Calculated properties

Co6PbSb in P4/mmm
functional: DFT (PBE)
conventional cell volume (8 atoms): 105.6 Å³
volume per atom: 13.20 Å³

AlB2-type TbB2
functional: DFT (PBE)
conventional cell volume (Z = 1): 36.87 Å³

C16H6S6 in C2/c
functional: HSE06+D3(BJ)
conventional cell volume (Z = 4): 1404 Å³

IrCu in P4mm
functional: BLYP
conventional cell volume (6 atoms): 85.52 Å³

GaVO4 in Cmcm
functional: DFT (r2SCAN)
conventional cell volume: 276.6 Å³
number of formula units Z: 4

HfTi3O8 in C2/m
functional: DFT (PBE)
conventional cell volume: 268.4 Å³
number of formula units Z: 2

Ca2IrInO6 in C2/m
functional: MACE-MPA-0 (machine-learned potential)
conventional cell volume (20 atoms): 256.5 Å³

Lu2Pd2Pb in P4/mbm
functional: DFT (PBEsol)
conventional cell volume (Z = 2): 208.6 Å³
volume per atom: 20.86 Å³

Y4Au3Ge in Amm2
functional: DFT (r2SCAN)
conventional cell volume (Z = 2): 381.3 Å³

β-Sn
functional: optB88-vdW
conventional cell volume (4 atoms): 114.0 Å³

Rb2CoGaS4 in C2
functional: DFT (r2SCAN)
conventional cell volume: 448.8 Å³
number of atoms in the cell: 16

Pt2ZrTiS4Se4 in C2/m
functional: optB88-vdW
conventional cell volume: 521.3 Å³
number of formula units Z: 2
volume per atom: 21.72 Å³